Simulation summary

- Cu2Ga4As2Se3S (C2): PBEsol volume per atom 21.3 Å3/atom
- Fe3RuNi8 (C2/m): PBEsol volume per atom 10.9 Å3/atom